DFT results

Within r2SCAN+rVV10, orthorhombic BaGdAuSe₃ [Cmcm, orthorhombic] is found to have a second-order elastic constant C44 of 13.8 GPa, a second-order elastic constant C55 of 25.1 GPa and a second-order elastic constant C66 of 37.4 GPa.
monoclinic Ba₂Sr₂Sb₃ [C2/m, monoclinic] was studied in r2SCAN+rVV10, where its second-order elastic constant C11 equals 44.6 GPa, its second-order elastic constant C12 equals 24.3 GPa, its second-order elastic constant C13 equals 8.4 GPa, its second-order elastic constant C22 equals 53.5 GPa, its second-order elastic constant C23 equals 28.0 GPa and its second-order elastic constant C33 equals 50.9 GPa.
Within r2SCAN meta-GGA, tetragonal CaPd₁₂Bi₃ [P4/mmm, tetragonal] is found to have a second-order elastic constant C11 of 184 GPa, a second-order elastic constant C12 of 105 GPa, a second-order elastic constant C13 of 111 GPa, a second-order elastic constant C33 of 173 GPa, a second-order elastic constant C44 of 53.5 GPa and a second-order elastic constant C66 of 44.5 GPa.
Within r2SCAN meta-GGA, Zn2SeS [P3m1] is found to have a second-order elastic constant C11 of 116 GPa, a second-order elastic constant C12 of 52.9 GPa, a second-order elastic constant C13 of 40.3 GPa, a second-order elastic constant C33 of 139 GPa, a second-order elastic constant C44 of 26.8 GPa and a second-order elastic constant C14 of -0.8 GPa.
Within r2SCAN+rVV10, Ba13Sn8Si6As22 [I-42m] is found to have a second-order elastic constant C11 of 68.6 GPa, a second-order elastic constant C12 of 24.2 GPa, a second-order elastic constant C13 of 30.8 GPa, a second-order elastic constant C33 of 41.8 GPa, a second-order elastic constant C44 of 26.7 GPa and a second-order elastic constant C66 of 18.8 GPa.
BaMgAgZn2 [Imm2] was studied in r2SCAN meta-GGA, where its second-order elastic constant C11 equals 51.0 GPa, its second-order elastic constant C12 equals 36.0 GPa, its second-order elastic constant C13 equals 35.4 GPa, its second-order elastic constant C22 equals 50.5 GPa, its second-order elastic constant C23 equals 37.3 GPa and its second-order elastic constant C33 equals 53.7 GPa.
monoclinic BaYAgS₃ [C2/m, monoclinic] was studied in r2SCAN+rVV10, where its second-order elastic constant C11 equals 107 GPa, its second-order elastic constant C12 equals 36.1 GPa, its second-order elastic constant C13 equals 41.6 GPa, its second-order elastic constant C22 equals 112 GPa, its second-order elastic constant C23 equals 48.8 GPa and its second-order elastic constant C33 equals 103 GPa.
TlNO₃-III [Pnma, orthorhombic] was studied in r2SCAN meta-GGA, where its second-order elastic constant C44 equals 7.5 GPa, its second-order elastic constant C55 equals 16.3 GPa and its second-order elastic constant C66 equals 8.6 GPa.
tetragonal Cu₂FeGeS₄ [I4̄, tetragonal] was studied in r2SCAN meta-GGA, where its second-order elastic constant C11 equals 107 GPa, its second-order elastic constant C12 equals 66.2 GPa, its second-order elastic constant C13 equals 67.4 GPa, its second-order elastic constant C33 equals 117 GPa, its second-order elastic constant C44 equals 49.4 GPa and its second-order elastic constant C66 equals 48.2 GPa.
monoclinic SnIrS₄ [P2/m, monoclinic] was studied in r2SCAN+rVV10, where its second-order elastic constant C44 equals 4.8 GPa, its second-order elastic constant C55 equals 12.8 GPa, its second-order elastic constant C66 equals 55.5 GPa, its second-order elastic constant C15 equals 0.8 GPa, its second-order elastic constant C25 equals -14.6 GPa and its second-order elastic constant C35 equals 1.6 GPa.
triclinic C₉H₁₄AgN₃O₅ [P1̄, triclinic] was studied in r2SCAN+rVV10, where its second-order elastic constant C45 equals -0.5 GPa, its second-order elastic constant C46 equals -0.5 GPa and its second-order elastic constant C56 equals -0.6 GPa.
monoclinic Sr₃GaIrO₇ [Cm, monoclinic] was studied in r2SCAN meta-GGA, where its second-order elastic constant C46 equals -2.5 GPa.
tetragonal LaRuGa₅ [P4/mmm, tetragonal] was studied in r2SCAN meta-GGA, where its second-order elastic constant C11 equals 170 GPa, its second-order elastic constant C12 equals 35.3 GPa, its second-order elastic constant C13 equals 55.5 GPa, its second-order elastic constant C33 equals 156 GPa, its second-order elastic constant C44 equals 58.2 GPa and its second-order elastic constant C66 equals 42.2 GPa.
Within r2SCAN meta-GGA, tetragonal La₂Au₄ZnGa₃ [P4̄m2, tetragonal] is found to have a second-order elastic constant C11 of 150 GPa, a second-order elastic constant C12 of 59.2 GPa, a second-order elastic constant C13 of 89.1 GPa, a second-order elastic constant C33 of 137 GPa, a second-order elastic constant C44 of 37.0 GPa and a second-order elastic constant C66 of 17.7 GPa.
Within r2SCAN meta-GGA, monoclinic Na₂Ge₃P₃ [C2/m, monoclinic] is found to have a second-order elastic constant C46 of 8.6 GPa.
monoclinic Ba₆Te₃Se₂S [C2/m, monoclinic] was studied in r2SCAN+rVV10, where its second-order elastic constant C46 equals -5.6 GPa.
Within r2SCAN+U, monoclinic Mn₂Sn₃O₈ [C2/m, monoclinic] is found to have a second-order elastic constant C46 of -9.3 GPa.
cubic AgAuCd₂ [Fm3̄m, cubic] was studied in r2SCAN meta-GGA, where its second-order elastic constant C11 equals 102 GPa, its second-order elastic constant C12 equals 97.5 GPa and its second-order elastic constant C44 equals 49.8 GPa.
Within r2SCAN meta-GGA, monoclinic Ag₅In₂F₁₂ [C2/m, monoclinic] is found to have a second-order elastic constant C11 of 31.6 GPa, a second-order elastic constant C12 of 36.0 GPa, a second-order elastic constant C13 of 41.3 GPa, a second-order elastic constant C22 of 129 GPa, a second-order elastic constant C23 of 55.2 GPa and a second-order elastic constant C33 of 73.9 GPa.
Within r2SCAN meta-GGA, monoclinic Zr₂TiNi₃PdAs₄ [Pm, monoclinic] is found to have a second-order elastic constant C11 of 213 GPa, a second-order elastic constant C12 of 102 GPa, a second-order elastic constant C13 of 92.4 GPa, a second-order elastic constant C22 of 222 GPa, a second-order elastic constant C23 of 104 GPa and a second-order elastic constant C33 of 256 GPa.
Within r2SCAN+U, monoclinic NiSeO₄·H₂O [C2/c, monoclinic] is found to have a second-order elastic constant C11 of 134 GPa, a second-order elastic constant C12 of 56.9 GPa, a second-order elastic constant C13 of 34.4 GPa, a second-order elastic constant C22 of 95.9 GPa, a second-order elastic constant C23 of 33.5 GPa and a second-order elastic constant C33 of 94.8 GPa.
Within r2SCAN meta-GGA, tetragonal Nb₃Mo₂ [I4/mmm, tetragonal] is found to have a second-order elastic constant C11 of 374 GPa, a second-order elastic constant C12 of 129 GPa, a second-order elastic constant C13 of 138 GPa, a second-order elastic constant C33 of 356 GPa, a second-order elastic constant C44 of 42.4 GPa and a second-order elastic constant C66 of 40.7 GPa.
Within r2SCAN meta-GGA, monoclinic Y₄Co₂Sn₅ [C2/m, monoclinic] is found to have a second-order elastic constant C44 of 54.7 GPa, a second-order elastic constant C55 of 48.4 GPa, a second-order elastic constant C66 of 40.7 GPa, a second-order elastic constant C15 of -0.1 GPa, a second-order elastic constant C25 of 2.3 GPa and a second-order elastic constant C35 of -0.1 GPa.
Within r2SCAN+rVV10, monoclinic Sr₂AgBi₂ [C2/m, monoclinic] is found to have a second-order elastic constant C46 of -1.0 GPa.